Calculated properties

Within r2SCAN+rVV10, Rb2TlScBr6 (R-3) is found to have a d_NN(Sc–Br) of 2.65 Å, a d_NN(Tl–Br) of 3.20 Å and a d_NN(Rb–Br) of 3.42 Å.
Within DFT-r2SCAN, ordered Zr0.75Ti0.25Ru (Pmmm) is found to have a d_NN(Ti–Ru) of 2.71 Å and a d_NN(Zr–Ru) of 2.74 Å.
Within DFT-r2SCAN, Sc3PtCu2In3 (P-62m) is found to have a d_NN(Cu–In) of 2.68 Å, a d_NN(Pt–In) of 2.74 Å and a d_NN(Sc–Pt) of 2.90 Å.
Within r2SCAN+U, Li4Ni3Fe(PO4)4 (Pm) is found to have a d_NN(P–O) of 1.52 Å, a d_NN(Ni–O) of 2.03 Å, a d_NN(Fe–O) of 2.05 Å and a d_NN(Li–O) of 2.07 Å.
MgInAs (R-3m) was studied in r2SCAN+rVV10, where its d_NN(Mg–As) equals 2.61 Å and its d_NN(In–As) equals 3.07 Å.
Within r2SCAN+U, BaCo3O6 (C2/m) is found to have a d_NN(Co–O) of 1.87 Å and a d_NN(Ba–O) of 2.64 Å.
BaYF5 (P21/m) was studied in DFT-r2SCAN, where its d_NN(Y–F) equals 2.17 Å and its d_NN(Ba–F) equals 2.56 Å.
La6Rh2N (P21/c) was studied in DFT-r2SCAN, where its d_NN(La–N) equals 2.51 Å and its d_NN(La–Rh) equals 2.71 Å.
Li4PdHfO6 (C2) was studied in DFT-r2SCAN, where its d_NN(Pd–O) equals 2.01 Å, its d_NN(Li–O) equals 2.02 Å and its d_NN(Hf–O) equals 2.08 Å.
Within r2SCAN+rVV10, ReI3 (P21/m) is found to have a d_NN(Re–Re) of 2.43 Å and a d_NN(Re–I) of 2.59 Å.
Within DFT-r2SCAN, NiCuZn6 (I4/mmm) is found to have a d_NN(Cu–Zn) of 2.50 Å, a d_NN(Ni–Zn) of 2.50 Å and a d_NN(Zn–Zn) of 2.60 Å.
Within DFT-r2SCAN, RuPdPt4 (P4/mmm) is found to have a d_NN(Ru–Pt) of 2.70 Å, a d_NN(Pd–Pd) of 2.75 Å and a d_NN(Pt–Pt) of 2.75 Å.
YMgAu2Ga2 (P-3m1) was studied in DFT-r2SCAN, where its d_NN(Au–Ga) equals 2.56 Å, its d_NN(Mg–Au) equals 2.96 Å and its d_NN(Y–Ga) equals 3.18 Å.
CeCo2Si2 (I4/mmm) was studied in DFT-r2SCAN, where its d_NN(Co–Si) equals 2.28 Å and its d_NN(Ce–Co) equals 3.11 Å.
CaIrIn2Ga2 (Pmma) was studied in DFT-r2SCAN, where its d_NN(Ir–Ga) equals 2.39 Å, its d_NN(Ir–In) equals 2.81 Å and its d_NN(Ca–Ga) equals 3.10 Å.
In2GeS4 (C2/m) was studied in DFT-r2SCAN, where its d_NN(In–S) equals 2.56 Å and its d_NN(Ge–S) equals 2.70 Å.
Pb2In3PaSe6 (C2/m) was studied in r2SCAN+rVV10, where its d_NN(Pa–Se) equals 2.78 Å, its d_NN(Pb–Se) equals 3.05 Å and its d_NN(In–Se) equals 3.11 Å.
Within DFT-r2SCAN, NaUTiS4 (Imma) is found to have a d_NN(Ti–S) of 2.50 Å, a d_NN(Na–S) of 2.66 Å and a d_NN(U–S) of 2.71 Å.
Y2ScRh5B2 (P4/mbm) was studied in DFT-r2SCAN, where its d_NN(Rh–B) equals 2.22 Å, its d_NN(Y–B) equals 2.78 Å and its d_NN(Sc–Rh) equals 2.79 Å.
Within r2SCAN+rVV10, ThAsTe (P4/nmm) is found to have a d_NN(Th–As) of 3.03 Å and a d_NN(Th–Te) of 3.26 Å.
Cs2NaNpF6 (Fm-3m) was studied in r2SCAN+U, where its d_NN(Na–F) equals 2.31 Å, its d_NN(Np–F) equals 2.31 Å and its d_NN(Cs–F) equals 3.26 Å.
CsCrMoF6 (C2/c) was studied in r2SCAN+U, where its d_NN(Cr–F) equals 2.01 Å, its d_NN(Mo–F) equals 2.03 Å and its d_NN(Cs–F) equals 2.96 Å.
GdAlCl6 (C2) was studied in r2SCAN+rVV10, where its d_NN(Al–Cl) equals 2.32 Å and its d_NN(Gd–Cl) equals 2.67 Å.
Within DFT-r2SCAN, WMo2Cr (P4mm) is found to have a d_NN(W–Cr) of 2.64 Å, a d_NN(Mo–Cr) of 2.65 Å and a d_NN(Mo–Mo) of 2.70 Å.
C28H22N2Nd2O18 (P-1) was studied in r2SCAN+rVV10, where its d_NN(H–O) equals 0.97 Å, its d_NN(H–C) equals 1.08 Å, its d_NN(C–O) equals 1.24 Å, its d_NN(C–C) equals 1.36 Å, its d_NN(N–C) equals 1.36 Å and its d_NN(Nd–O) equals 2.43 Å.
Y2RhSn4 (Amm2) was studied in DFT-r2SCAN, where its d_NN(Rh–Sn) equals 2.53 Å, its d_NN(Sn–Sn) equals 2.92 Å and its d_NN(Y–Sn) equals 3.20 Å.
Within DFT-r2SCAN, Ir2HfAl (I4/mmm) is found to have a d_NN(Ir–Al) of 2.74 Å and a d_NN(Ir–Hf) of 2.74 Å.
Within DFT-r2SCAN, MgFe4As12 (Im-3) is found to have a d_NN(Fe–As) of 2.36 Å and a d_NN(Mg–As) of 3.11 Å.
Within r2SCAN+U, Ag2Cu2F7 (C2/m) is found to have a d_NN(Cu–F) of 1.88 Å and a d_NN(Ag–F) of 2.13 Å.
FeCoAl2 (P4/mmm) was studied in DFT-r2SCAN, where its d_NN(Co–Al) equals 2.45 Å and its d_NN(Fe–Al) equals 2.56 Å.
Na(H2S)(SeH) (C2/m) was studied in r2SCAN+rVV10, where its d_NN(H–S) equals 1.38 Å, its d_NN(H–Se) equals 1.47 Å and its d_NN(Na–S) equals 2.79 Å.
BaZn2Ge2 (I4/mmm) was studied in DFT-r2SCAN, where its d_NN(Ge–Ge) equals 2.59 Å, its d_NN(Zn–Ge) equals 2.63 Å and its d_NN(Ba–Zn) equals 3.46 Å.